Q: What does vdW-DF-cx give for Bi2TeSe3Cl8 (P1) (remark: doubtful: it includes the strain energy of another functional's geometry)?
A: The ΔE_mix vs. P-1 BiTe2Cl4 and P-1 BiSe2Cl4 is -10.14 meV/atom.